First-principles data

When electron carriers in Cs3AlGe2O7 (C2/c, #15) is calculated with r2SCAN+SOC, the absolute Seebeck coefficient S(T = 600 K) at doping level N = 1e+18 cm⁻³ is -474 uV/K, the absolute Seebeck coefficient S(T = 600 K) at doping level N = 1e+19 cm⁻³ is -279 uV/K and the absolute Seebeck coefficient S(T = 600 K) at doping level N = 1e+20 cm⁻³ is -110 uV/K.
We ran r2SCAN+rVV10 on Na4BaSb2 (R-3m, #166) and found that its avg. Bader charge (Na) is 0.77 e, its avg. Bader charge (Ba) is 1.29 e and its avg. Bader charge (Sb) is -2.18 e.
When V_O in magnesium metasilicate (MgSiO3) (Pbca, #61) (multiplicity 8, Wyckoff letter c, fractional position 0.17, 0.2, 0.72) is calculated with DD-RSH-CAM (remark: further charges may be stable), the (2+/0) level relative to the valence band maximum is 5.18 eV and the (2+/0) level's depth below the conduction band minimum is 4.04 eV.
When K on Li's site in K2LiAlH6 (R-3m) is calculated with DFT-HSE06, the (2+/0) level relative to the valence band maximum is 0.94 eV and the (2+/0) level's depth below the conduction band minimum is 2.74 eV.
We ran DFT-r2SCAN on In substituting for Si at the TiSi(010)/Si(110) interface (impurity sheet density 1.59×10¹⁴ cm⁻²) (remark: the contact is strongly strained; an idealized interface; this method failed its lab check) and found that its energy on the substitutional site in the interior of Si relative to the main interface site is 1.55 eV, its energy on the substitutional site in the fifth atomic layer of Si relative to the main interface site is 1.43 eV, its substitutional impurity energy in the third atomic plane of silicon, referenced to the principal interface site is 1.15 eV, its substitutional impurity energy in the first atomic plane of silicon, referenced to the principal interfacial site is 0.00 eV and its ΔE (substituting for Si in bulk TiSi, relative to the main interface site) is 2.55 eV.
When WMo2Se6 (P-6m2, #187) (-1.5% biaxial strain parallel to (0001)) is calculated with HSE06+D3, the unit-cell parameter a is 3.215 Å, the unit-cell edge length c is 20.36 Å, the ρ is 7.740 g/cc, the nearest-neighbor distance averaged over all atoms is 2.500 Å, the shortest W–neighbor distance in the first coordination shell is 2.505 Å and the longest W bond length in the first coordination shell is 2.505 Å.
When gadolinite (Y2Be2FeSi2O10) is calculated with r2SCAN+U, the Vzz(Fe) is 9.22 ×10²¹ V/m², the asymmetry parameter η of the Fe EFG tensor is 0.67, the Vzz(Si) is -2.00 ×10²¹ V/m² and the asymmetry parameter η of the Si EFG tensor is 0.53.
When Sr3Pd2Cu2Ge4 (Immm, #71) is calculated with DFT-r2SCAN, the unscreened plasma energy of the conduction electrons is 3.69 eV, the lowest principal unscreened plasma frequency is 2.02 eV, the lowest bulk plasmon energy is 12.90 eV, the localized surface plasmon resonance quality factor −ε1/ε2 at 633 nm is 0.58 and the fraction of incident sunlight absorbed by an opaque specimen is 46 %.
When perovskite EuScO3 is calculated with DFT-r2SCAN, the effective density of states for holes at room temperature is 2.2e+20 per cm³, the splitting between the top valence band and the next same-spin band is 0.00 eV and the energy separation between the spin-up and spin-down valence-band maxima is 0.41 eV.
We ran r2SCAN+U on FeAl2TeO8 (Cmmm, #65) and found that its single-crystal elastic constant C11 is 621 GPa, its single-crystal elastic constant C12 is 24.9 GPa, its single-crystal elastic constant C13 is 110 GPa, its single-crystal elastic constant C22 is 357 GPa, its single-crystal elastic constant C23 is 155 GPa and its single-crystal elastic constant C33 is 524 GPa.
When Ba3Zr3O8 (P4/mmm, #123) is calculated with DFT-r2SCAN, the magnetic moment per atom is 0.00 μB/atom.
When α-boron oxide is calculated with derived from r2SCAN and from diffusion Monte Carlo on cohesion (with LDA's fixed nodes), the cohesive energy density (CED) from diffusion quantum Monte Carlo is 0.729 eV/Å³.
When Li2PtAl (F-43m, #216) is calculated with DFT-r2SCAN, the single-crystal elastic constant C11 is 118 GPa, the single-crystal elastic constant C12 is 78.3 GPa and the single-crystal elastic constant C44 is 64.9 GPa.
When TiPdAuGa (F-43m) is calculated with DFT-r2SCAN, the avg. Bader charge (Ti) is 1.53 e, the avg. Bader charge (Pd) is -0.82 e, the avg. Bader charge (Au) is -1.11 e and the avg. Bader charge (Ga) is 0.40 e.
We ran r2SCAN+U on Ni3Ti3Te2O16 (Cm) and found that its hole effective mass along the a axis is 2.3 mₑ, its hole effective mass along b is 3.2 mₑ and its effective mass of holes in the c direction is 24 mₑ.
We ran DFT-r2SCAN on Hg4CdF12 (I4/mmm, #139) and found that its width of the hyperbolic frequency range is 0.30 eV and its ⟨ε2^inter⟩ (800–2500 nm) is 1.8.